Crystal, Space group, System, Theory, Result
AuZn on O-terminated diamond(111), -, -, r2SCAN, interface energy -2.47 J/m²
La3PtNTe, P2_1/m, -, r²SCAN+rVV10, interband ε2 (3 eV) 6.7; interband ε2 (5 eV) 8.5
Mg2HgTe3, Fdd2, "temperature: 900, bands: hse06, carriers: holes, doping: 19", perturbation theory (r²SCAN), "electronic permittivity, as AMSET was given it 6.6"
Na2CeCdSe4, P2/m, -, r²SCAN+rVV10 shifted to the HSE06 gap, refractive index at 589 nm (at 45° from a) 2.86; refractive index at 589 nm (at 25° from c) 3.07; refractive index at 589 nm (along b) 3.00